Task: estimate the r2SCAN result for Mo6PtGe (space group Pm-3).
Answer: absorption of a small sphere in water (400 to 700 nm) 8.2 μm²/μm³ and absorption of a small sphere in water (700 to 1350 nm) 2.8 μm²/μm³